DFT results

crystal & space group & system & functional & result \\
\hline
orthorhombic Li$_4$Gd$_3$Pb$_4$ & Immm, #71 & - & r2SCAN & energy above hull (E$_{hull}$) 0.0 meV atom⁻¹; E$_{coh}$ per atom 3.28 eV per atom; DOS at the Fermi level 0.22 per eV per atom; band value of the electronic specific heat coefficient 5.8 mJ/(mol K²); mass density 8.49 g cm⁻³; formation energy E$_f$ calculated with spin–orbit coupling (SOC) -0.619 eV per atom \\
trigonal Nb$_2$CuCS$_2$ & P3m1, #156 & under biaxial strain of -1.5% in the (11-20) plane, other dimensions fixed & PBEsol+DMFT & Sommerfeld coefficient 4.302 mJ/(mol K²) \\